Computed values

rhombohedral Sr<sub>2</sub>PdZn intermetallic in R3m by DFT-HSE06 -> cell volume (hexagonal axes) 408.8 Å³, number of atoms in the cell 12
tetragonal zirconium iron bismuth telluride (Zr<sub>2</sub>FeBiTe<sub>2</sub>) in P-4m2 by DFT-PBEsol -> cell volume V 133.0 Å³, number of formula units Z 1
tetragonal MgTaIr<sub>2</sub> intermetallic in I4/mmm by vdW-DF-cx -> unit cell volume 123.0 Å³, number of atoms in the cell 8
hexagonal zirconium rhenium sulfide (ZrReS<sub>4</sub>) in P-6m2 by PBE+D3(BJ) -> conventional cell volume (6 atoms) 115.5 Å³
galena (lead(II) sulfide) by DFT-PBE -> unit cell volume 216.9 Å³, number of formula units Z 4
Ti9Be8Si4Te3 in P-62m by DFT-r2SCAN -> cell volume V (24 atoms) 346.3 Å³
trigonal gallium tin oxide (Ga<sub>2</sub>Sn<sub>2</sub>O<sub>3</sub>) in P-3 by r²SCAN+rVV10 -> volume of the conventional unit cell 1258 Å³, number of formula units Z 10, volume per atom 17.97 Å³
CdZnHf4O10 in Amm2 by MACE-MPA-0 (machine-learned potential) -> conventional cell volume 457.8 Å³, number of atoms in the cell 32
orthorhombic FeSb<sub>2</sub> (iron diantimonide) in Pnnm by SevenNet-l3i5 (machine-learned potential) -> cell volume 121.2 Å³, number of formula units Z 2
infinite-layer CaFeO<sub>2</sub> in P4/mmm by PET-OMat-S (machine-learned potential) -> unit cell volume 51.21 Å³, number of atoms in the cell 4, volume per atom 12.80 Å³
cubic Co (cobalt) in Pm-3n by DFT-PBEsol -> cell volume 85.02 Å³, number of atoms in the cell 8
monoclinic PtAu<sub>3</sub> intermetallic in C2/m by DFT-PBEsol -> unit-cell volume 131.2 Å³, number of atoms in the cell 8
tetragonal Cd<sub>2</sub>Zn<sub>2</sub>SeTe<sub>3</sub> in P-4m2 by PBE0 -> cell volume 242.7 Å³, number of formula units Z 1
hexagonal Ti<sub>6</sub>Si<sub>2</sub>O in P-62m by DFT-r2SCAN -> unit cell volume 127.7 Å³, number of atoms in the cell 9, volume per atom 14.19 Å³
rhombohedral Bi<sub>3</sub>Sb<sub>2</sub>Te<sub>5</sub> in R-3m by DFT-PBEsol -> unit cell volume (hexagonal axes, 30 atoms) 931.7 Å³
Mn2PBr in P3m1 by rVV10 -> cell volume V (4 atoms) 89.48 Å³
hexagonal iridium germanide (IrGe) in P6<sub>3</sub>/mmc by HSEsol -> cell volume 62.77 Å³, number of atoms in the cell 4
orthorhombic tantalum titanium silicide (Ta<sub>2</sub>TiSi<sub>6</sub>) in C222 by DFT-PBE -> unit cell volume (18 atoms) 261.8 Å³
monoclinic Cs<sub>2</sub>HgGeS<sub>4</sub> in C2 by PET-OMat-S (machine-learned potential) -> volume of the conventional unit cell (16 atoms) 521.6 Å³, volume per atom 32.60 Å³
triclinic AgSn<sub>4</sub>(PO<sub>4</sub>)<sub>6</sub> in P-1 by DFT-r2SCAN -> unit cell volume 462.7 Å³, number of atoms in the cell 35
BaRe2O8 in I4/m by DFT-r2SCAN -> unit cell volume (22 atoms) 511.3 Å³
orthorhombic calcium palladium arsenide (Ca<sub>3</sub>PdAs<sub>2</sub>) in Pnma by r²SCAN+rVV10 -> cell volume 569.8 Å³, number of formula units Z 4, volume per atom 23.74 Å³
tetragonal YMg<sub>3</sub>Pd<sub>4</sub> intermetallic in P4/mmm by DFT-r2SCAN -> cell volume 138.4 Å³, number of atoms in the cell 8, volume per atom 17.30 Å³
rock-salt zirconium mononitride by DFT-PBE -> cell volume V 97.04 Å³, number of formula units Z 4